We ran rMS-RPBEl on WPt₃ (space group I4/mmm, No. 139) and found that its unit-cell volume is 119.8 Å³ and its number of atoms in the cell is 8.
We ran WC on B2 AlRu and found that its conventional cell volume (2 atoms) is 26.63 Å³.
When monoclinic thorium dicarbide is calculated with vdW-DF-cx, the unit cell volume is 182.6 Å³ and the number of formula units Z is 4.
When KH₄F₅ (space group I-42m, No. 121) is calculated with r2SCAN+rVV10, the conventional cell volume is 245.4 Å³, the number of formula units Z is 2 and the volume per atom is 12.27 Å³.
We ran r2SCAN on In₂WO₄ (space group P-3m1, No. 164) and found that its volume of the conventional unit cell is 270.3 Å³ and its number of formula units Z is 2.
We ran MACE-MPA-0 (machine-learned potential) on Ti₂NbAl₃ (space group P-3m1, No. 164) and found that its unit cell volume is 98.78 Å³, its number of formula units Z is 1 and its volume per atom is 16.46 Å³.
When MgAu₂ (space group C2/m, No. 12) is calculated with r2SCAN, the cell volume V (12 atoms) is 209.3 Å³.
When Co₃SnSi (space group Pnma, No. 62) is calculated with r2SCAN, the volume of the unit cell is 268.2 Å³ and the number of atoms in the cell is 20.